Calculated properties

formula, symmetry, system, theory, remark, result
Ca2ScPd5Zn2, P4/mbm, -, r2SCAN meta-GGA, -, resistivity times mean free path along worst axis 24.4 ×10⁻¹⁶ Ω m²
Co5 Fe2 Ni5, C2/m, -, HSE06 hybrid DFT, doubtful: it includes the strain energy of another functional's geometry, formation energy -0.12 eV/atom
Co1 Ir4 Si3 Y2, P-4m2, -, r2SCAN meta-GGA, -, mean Bader basin volume (Y) 14.2 Å³; mean Bader basin volume (Co) 11.8 Å³; mean Bader basin volume (Ir) 23.4 Å³; mean Bader basin volume (Si) 10.5 Å³
NbV0.75P0.25O5, Pnma, random alloy, r2SCAN meta-GGA, -, mixing energy 4.0 meV/atom; interaction parameter 0.149 eV per shared site; density 3.33 g/cm³; volume above Vegard's law -2.6 %